Simulation summary

Ge2Sn (I41/amd) / LDA / enthalpy of formation: 0.04 eV atom⁻¹
Ti₃AlB₄ (P6̄m2) / r²SCAN / enthalpy of formation: -0.94 eV atom⁻¹
KNi₂Ge₂ (I4/mmm) / r²SCAN / enthalpy of formation: -0.17 eV atom⁻¹
V7B10P2 (P-6m2) / GGA-PBE / enthalpy of formation: -0.79 eV atom⁻¹